Simulation summary

Within r2SCAN+rVV10, K3NdAs2S8 [C2/c] is found to have a S 3p PDOS per atom integrated over occupied states of 4.7 and an occupied S 3p band center relative to the valence band maximum of -1.85 eV.

ordered Mg0.5Hg0.5Se [P1] (calculated at 300 K) was studied in r2SCAN+rVV10, where its v_median of heat carriers along the axis of largest κ equals 1.3 km s⁻¹ and its median τ of heat-carrying phonons along the κ_max direction equals 2.8 ps.

Within r2SCAN, Ti4PtGa [I422] is found to have a cell parameter a of 6.258 Å, a unit-cell parameter c of 5.106 Å, a crystallographic density Dx of 7.579 g/cm³, an average nearest-neighbor distance of 2.648 Å, a shortest Ti–neighbor distance in the first coordination shell of 2.695 Å and a distance from titanium to the furthest atom in its first coordination sphere of 2.707 Å.

Within MS-B86bl, ordered NiGe1.5Si0.5 [Aem2] (remark: doubtful: it includes the strain energy of another functional's geometry) is found to have a heat of formation of -0.2 eV atom⁻¹.

cubic NaCl(100) on top of monoclinic Cu2SiSe3(010), fit 2 was studied in r2SCAN+rVV10 with HSE06 band edges, where its valence band offset Ev(film) − Ev(substrate) equals -2.86 eV and its conduction band offset Ec(film) − Ec(substrate) equals 2.41 eV.

Cu3Ag [P4/mmm] was studied in r2SCAN, where its energy below which phonons contribute half of the electrical resistivity at 77 K equals 12 meV.

monoclinic TaON(100) on top of hexagonal ZnO(10-10) was studied in r2SCAN+rVV10 with HSE06 band edges, where its valence band offset Ev(film) − Ev(substrate) equals -0.414 eV and its conduction band offset Ec(film) − Ec(substrate) equals 0.142 eV.

half-Heusler ScPdBi [F-43m] (face: (1 0 0)) was studied in r2SCAN+rVV10, where its E_surf of the energetically most favourable (100) termination equals 1.01 J/m2 and its work function of the most stable (100) termination equals 3.58 eV.

AgAlSiTe2Se2 [C2] was studied in r2SCAN, where its highest zone-center phonon frequency of the computed cell equals 388.0 cm-1 and its alloy formation enthalpy from the I-4 parent compounds AgAlSiTe4 and AgAlSiSe4 equals 12.64 meV atom⁻¹.

Within r2SCAN, Lu2MnSn2 [P4/mbm] is found to have a highest magnetic moment on any atom of 4.09 μB, a spontaneous magnetization of 0.00 T, an absolute spin polarisation at the Fermi level of 0.00 % and a ferromagnetic stabilization energy relative to the lowest competing magnetic order of -14 meV per magnetic atom.

Within r2SCAN, crystalline HfC on amorphous HfO2 with 7 O/nm² between them (remark: a learned potential made the glass; this method failed its lab check) is found to have an effective gate work function φm,eff of 3.705 eV.

MgMo2O4 [Fd-3m] (at 12 GPa) was studied in r2SCAN+SOC, where its N(E) within ~0.4 eV of EF equals 0.430 states/eV per atom.